- Y₃MoO₇ (C222₁): r²SCAN+U volume of the conventional unit cell 575.5 Å³, number of atoms in the cell 44, volume per atom 13.08 Å³
- Cd2AsCl (P3m1): LDA volume of the conventional unit cell 108.2 Å³, number of formula units Z 1
- MnIrO₄ (Pmc2₁): r²SCAN+D3(BJ) (remark: doubtful) volume of the conventional unit cell 134.8 Å³, number of atoms in the cell 12, volume per atom 11.23 Å³
- C₁₈H₁₂ClN₃O₃ (P-1): SevenNet-0+D3(BJ) (machine-learned potential) volume of the conventional unit cell (74 atoms) 726.9 Å³, volume per atom 9.823 Å³
- Cs₂LiInF₆ (Fm-3m): HSE06 volume of the conventional unit cell 673.2 Å³, number of formula units Z 4
- Sr₂ThTiO₆ (P2₁/c): r2SCAN volume of the conventional unit cell (20 atoms) 288.0 Å³, volume per atom 14.40 Å³
- NaLaRu₂O₆ (I-42m): PBE volume of the conventional unit cell 239.1 Å³, number of atoms in the cell 20
- In₂AlP₂As (Imm2): LDA volume of the conventional unit cell (12 atoms) 287.2 Å³